Computed values

Formula	Symmetry	Theory	Result
GeSi4C5	Imm2	r²SCAN	unit cell volume 212.6 Å³; number of atoms in the cell 20; volume per atom 10.63 Å³
InBi	P42/mnm, no. 136	mBEEF	unit cell volume (Z = 4) 323.4 Å³
TaNb3C4	C2/m, no. 12	PBE	unit cell volume 179.1 Å³; number of formula units Z 2
LaPd12B6	Cmc21	r²SCAN	unit cell volume (76 atoms) 1027 Å³
Nb3C2	P4/mbm	HSE06	unit cell volume (10 atoms) 119.1 Å³; volume per atom 11.91 Å³
B2NP	P-4m2, no. 115	AM05	unit cell volume 34.59 Å³; number of formula units Z 1
W(N3)6	P-3, no. 147	r²SCAN+rVV10	unit cell volume 541.1 Å³; number of formula units Z 2
Ga2In6SbAs7	Amm2, no. 38	PET-OMat-S+D3(BJ) (machine-learned potential)	unit cell volume (32 atoms) 891.5 Å³
InAlPAs	P3m1, no. 156	WC	unit cell volume 196.0 Å³; number of formula units Z 2; volume per atom 24.50 Å³
TiTaCu2	P-6m2, no. 187	PBE	unit cell volume 60.93 Å³; number of formula units Z 1
ZnGeSe3	P2221, no. 17	r²SCAN+rVV10	unit cell volume (20 atoms) 495.0 Å³; volume per atom 24.75 Å³
HfZrSnO5	P21/c, no. 14	r²SCAN+rVV10	unit cell volume 829.4 Å³; number of formula units Z 8